crystal & symmetry & method & result \\
\hline
Tl2Cu2TiS4 & P42/mcm & r²SCAN & occupied Ti 3d band centre relative to the VBM -2.74 eV; n(S 3p) per atom summed over filled states 4.7; occupied S 3p band centre relative to the VBM -3.10 eV \\
KLuZnS3 & Cmcm & r²SCAN & occupied Zn 3d band centre relative to the VBM -6.23 eV; n(S 3p) per atom summed over filled states 5.0; occupied S 3p band centre relative to the VBM -1.88 eV \\
Br$_{4}$CsHgTl & #11 & r2SCAN+rVV10 & occupied Hg 5d band centre relative to the VBM -5.75 eV; n(Br 4p) per atom summed over filled states 5.5; occupied Br 4p band centre relative to the VBM -1.28 eV \\
Al$_{4}$MnSe$_{8}$Zn & #81 & r2SCAN+rVV10 & occupied Se 4p band centre relative to the VBM -2.28 eV \\
Cs2CoNbS4 & P-1 & r2SCAN+rVV10 & occupied S 3p band centre relative to the VBM -3.25 eV \\
Cl$_{2}$ITl$_{3}$ & #71 & r2SCAN+rVV10 & occupied Cl 3p band centre relative to the VBM -2.56 eV \\
La4Cu6MgS10 & P-1 & r²SCAN & occupied S 3p band centre relative to the VBM -3.43 eV \\